According to r²SCAN+U+rVV10 and HSE06, triclinic F<sub>8</sub>OW<sub>2</sub> [P1] has a max. polar LO freq. of 925 1/cm.